Computed values

With PBEsol, we obtain for nickel palladium germanide (NiPdGe2) (#31) a unit cell volume of 116.4 Å³ and a number of atoms in the cell of 8.

Calculations on Be2Sn2As3P (C2) with r²SCAN yield a unit cell volume of 345.9 Å³ and a number of atoms in the cell of 16.

Calculations on the Mg-Sc-Ag compound Mg2Sc2Ag3 (#166) with PBEsol yield a volume of the unit cell (hexagonal axes, Z = 3) of 421.2 Å³.

Calculations on iron nickel boride (FeNiB) (#5) with r²SCAN yield a unit-cell volume (24 atoms) of 212.9 Å³.

Calculations on the Ti-Rh compound Ti2Rh (#139) with LDA yield a cell volume (Z = 2) of 86.62 Å³.

Calculations on sodium vanadium oxide (NaV2O4) (#59) with HSE06 yield a volume of the conventional unit cell of 334.9 Å³, a number of formula units Z of 4 and a volume per atom of 11.96 Å³.

Calculations on SbIF2 (Cm) with rev-vdW-DF2 yield a unit cell volume of 205.4 Å³ and a number of atoms in the cell of 8.

With r2SCAN+rVV10, we obtain for the Mo-Ru compound MoRu3 (#194) a unit-cell volume (Z = 2) of 111.0 Å³.

Calculations on F2TaTe (#71) with HSE06+D3 yield a volume of the conventional unit cell (Z = 4) of 314.6 Å³ and a volume per atom of 19.66 Å³.

Calculations on As4KSc5Te2 (#164) with r²SCAN yield a volume of the conventional unit cell of 286.8 Å³, a number of formula units Z of 1 and a volume per atom of 23.90 Å³.

Calculations on ordered PbTe0.25S0.75 (#221) with PBEsol yield a cell volume V of 222.2 Å³ and a number of atoms in the cell of 8.

Calculations on ScCuGe (P-62m) with PBE yield a conventional cell volume (Z = 3) of 147.7 Å³.

Calculations on the Ti-Mo-Al compound TiMoAl (#216) with EAM (force field) yield a volume of the unit cell of 256.4 Å³, a number of atoms in the cell of 12 and a volume per atom of 21.36 Å³.

With PET-OMat-S (machine-learned potential), we obtain for lutetium nickel oxide (Lu2NiO4) (#69) a unit cell volume (28 atoms) of 326.4 Å³.

With r²SCAN, we obtain for Cd2Hg2SSe2Te (#38) a unit-cell volume of 476.5 Å³ and a number of formula units Z of 2.

With PET-OMAD-S (machine-learned potential), we obtain for beryllium silver titanium sulfide (BeAg2TiS4) (#121) a unit cell volume (Z = 2) of 312.2 Å³.

Calculations on MnFePdNi (P2/m) with r²SCAN (remark: not the ground state) yield a volume of the conventional unit cell of 53.00 Å³ and a number of formula units Z of 1.

With PET-OMAD-S (machine-learned potential), we obtain for the Pd-Au-Sn compound PdAuSn8 (#21) a unit cell volume of 482.6 Å³ and a number of formula units Z of 2.

Calculations on rock-salt HK with PBE+D3(BJ) yield a unit cell volume (Z = 4) of 174.7 Å³.

With PBEsol, we obtain for calcium manganese zinc fluoride (CaMnZnF6) (#149) a unit cell volume of 121.0 Å³, a number of formula units Z of 1 and a volume per atom of 13.44 Å³.

With MACE-MPA-0 (machine-learned potential), we obtain for the Ba-In-Al-Sn compound Ba10InAl10Sn (#25) a conventional cell volume of 719.1 Å³ and a number of atoms in the cell of 22.

Calculations on CsFI (#139) with PET-MAD-S 1.6 (machine-learned potential) yield a conventional cell volume (Z = 4) of 412.6 Å³.

Calculations on CoCrCuH4Ni (#8) with r²SCAN yield a unit-cell volume (Z = 2) of 111.0 Å³ and a volume per atom of 6.940 Å³.

Calculations on strontium tantalum oxide (Sr2Ta2O7) (#12) with r²SCAN yield a conventional cell volume (Z = 2) of 394.6 Å³.